Computed values

## ZrTeS4 (space group P2/m), sheet, 4 layers
r2SCAN+D3(BJ) results
cleavage energy: 0.33 J/m²

## Rb$_{2}$BrCl (space group R$\bar{3}$m, No. 166)
r2SCAN+rVV10 results
ΔE(VB1–VB2): 0.00 eV

## Ta$_{5}$VW$_{6}$ (space group Immm, No. 71)
r²SCAN results
Ta 5d PDOS at E$_{F}$ (states/eV/Ta atom): 0.51
V 3d PDOS at E$_{F}$ (states/eV/V atom): 0.88
W 5d PDOS at E$_{F}$ (states/eV/W atom): 0.75

## Bi3InS6 (space group P21/m)
HSE06 results
calculated VBM–CBM gap: 1.84 eV

## amorphous Si–Ba–O–N (36.1 at.% Si, 4 at.% Ba, 26.9 at.% O and 32.9 at.% N)
r2SCAN+rVV10 results
remark: a learned potential made the glass
volumetric mass density: 3.15 g/cc

## Hf$_{3}$Se$_{2}$ (space group I4/mmm, No. 139)
r²SCAN results
shear modulus μ: 40 GPa
Young's modulus: 95 GPa

## Hg$_{3}$BeTe$_{4}$ (space group I$\bar{4}$2m, No. 121)
r2SCAN+rVV10 results
Hg RMS displacement per axis at 0 K: 0.047 Å
Be RMS displacement per axis at 0 K: 0.074 Å
Te RMS displacement per axis at 0 K: 0.041 Å

## BaMgZn$_{2}$Ge$_{2}$ (space group P$\bar{3}$m1, No. 164)
r²SCAN results
optical absorption per unit volume of a small spherical particle in water between 400 and 700 nm: 9.0 μm²/μm³
optical absorption per unit volume of a small spherical particle in water between 700 and 1350 nm: 3.9 μm²/μm³